Computed values

When NiCu4Zn3 (Immm) is calculated with r2SCAN, the Vzz at the Ni nucleus is 1.84 ×10²¹ V/m², the ηQ(Ni) is 0.05, the magnitude of the Ni quadrupole coupling constant is 7.22 MHz and the highest NQR transition frequency for Ni is 3.61 MHz.
We ran r2SCAN on Au6Ag6Ba (Immm, #71) and found that its Vzz at the Ba nucleus is 2.40 ×10²¹ V/m², its ηQ(Ba) is 0.07, its magnitude of the Ba quadrupole coupling constant is 13.7 MHz and its highest NQR transition frequency for Ba is 6.86 MHz.
When Re6CsS8Br3 (P2_1/c, #14) is calculated with r2SCAN, the Vzz at the Cs nucleus is -4.72 ×10²¹ V/m², the ηQ(Cs) is 0.34, the magnitude of the Cs quadrupole coupling constant is 0.391 MHz and the highest NQR transition frequency for Cs is 0.083 MHz.
We ran r2SCAN on Hf2CP (R-3m) and found that its Vzz at the Hf nucleus is 2.43 ×10²¹ V/m², its ηQ(Hf) is 0.00, its magnitude of the Hf quadrupole coupling constant is 198 MHz, its highest NQR transition frequency for Hf is 42.3 MHz, its Vzz at the C nucleus is -0.04 ×10²¹ V/m² and its Vzz at the P nucleus is -0.18 ×10²¹ V/m².
We ran r2SCAN on HgPd2Ca2 (Immm, #71) and found that its Vzz at the Ca nucleus is -1.84 ×10²¹ V/m², its ηQ(Ca) is 0.90, its magnitude of the Ca quadrupole coupling constant is 1.82 MHz, its highest NQR transition frequency for Ca is 0.355 MHz, its Vzz at the Pd nucleus is 11.5 ×10²¹ V/m² and its ηQ(Pd) is 0.64.
We ran r2SCAN on TaMn2Ag2S6 (C2/m, #12) and found that its Vzz at the Ag nucleus is -2.34 ×10²¹ V/m², its ηQ(Ag) is 0.24, its Vzz at the Mn nucleus is 0.34 ×10²¹ V/m², its ηQ(Mn) is 0.79, its magnitude of the Mn quadrupole coupling constant is 2.68 MHz and its highest NQR transition frequency for Mn is 0.734 MHz.
We ran r2SCAN on Hf3PaLi4S8 (R-3m, #166) and found that its Vzz at the Hf nucleus is 5.08 ×10²¹ V/m², its ηQ(Hf) is 0.72, its magnitude of the Hf quadrupole coupling constant is 414 MHz and its highest NQR transition frequency for Hf is 83.8 MHz.
When Na3La2PuS6 (C2/m) is calculated with r2SCAN+rVV10, the Vzz at the La nucleus is 5.29 ×10²¹ V/m², the ηQ(La) is 0.03, the magnitude of the La quadrupole coupling constant is 26.3 MHz and the highest NQR transition frequency for La is 5.64 MHz.
When BaAg2O2 (I41/amd) is calculated with r2SCAN, the Vzz at the O nucleus is -6.05 ×10²¹ V/m², the ηQ(O) is 0.01, the magnitude of the O quadrupole coupling constant is 3.74 MHz and the highest NQR transition frequency for O is 1.12 MHz.
When NbRbH2Cl8 (P-1, #2) is calculated with r2SCAN+rVV10, the Vzz at the Rb nucleus is -2.90 ×10²¹ V/m², the ηQ(Rb) is 0.47, the magnitude of the Rb quadrupole coupling constant is 9.37 MHz, the highest NQR transition frequency for Rb is 4.86 MHz, the Vzz at the Nb nucleus is -1.32 ×10²¹ V/m² and the ηQ(Nb) is 0.98.
We ran r2SCAN on barium titanium germanate (Ba2TiGe2O8) (P4bm, #100) and found that its Vzz at the Ba nucleus is -15.7 ×10²¹ V/m², its ηQ(Ba) is 0.32, its magnitude of the Ba quadrupole coupling constant is 89.9 MHz, its highest NQR transition frequency for Ba is 45.7 MHz, its Vzz at the Ti nucleus is 0.99 ×10²¹ V/m² and its ηQ(Ti) is 0.00.
When Y6C2NTe3 (C2/m, #12) is calculated with r2SCAN, the Vzz at the C nucleus is 0.20 ×10²¹ V/m², the ηQ(C) is 0.02 and the Vzz at the N nucleus is 0.02 ×10²¹ V/m².
When 1T-Gd2CCl2 (P-3m1, #164) is calculated with r2SCAN+rVV10, the Vzz at the Cl nucleus is 0.38 ×10²¹ V/m², the ηQ(Cl) is 0.07, the magnitude of the Cl quadrupole coupling constant is 0.751 MHz and the highest NQR transition frequency for Cl is 0.376 MHz.
When Ru3Cr (Pmm2, #25) is calculated with r2SCAN, the Vzz at the Cr nucleus is -0.94 ×10²¹ V/m², the ηQ(Cr) is 0.82, the magnitude of the Cr quadrupole coupling constant is 3.42 MHz and the highest NQR transition frequency for Cr is 1.89 MHz.
When Au3PtSr2Ge4 (P-4m2, #115) is calculated with r2SCAN, the Vzz at the Sr nucleus is 0.85 ×10²¹ V/m², the ηQ(Sr) is 0.88, the magnitude of the Sr quadrupole coupling constant is 6.26 MHz and the highest NQR transition frequency for Sr is 0.974 MHz.
We ran r2SCAN on YCu2In3 (P6/mmm) and found that its Vzz at the In nucleus is -7.20 ×10²¹ V/m², its ηQ(In) is 0.10, its magnitude of the In quadrupole coupling constant is 134 MHz and its highest NQR transition frequency for In is 22.4 MHz.